r²SCAN gives CrY on amorphous ZrO2 (remark: a learned potential made the glass) a work function of the separated electrode of 3.08 eV and an unrelaxed work of adhesion of 4.20 J/m2.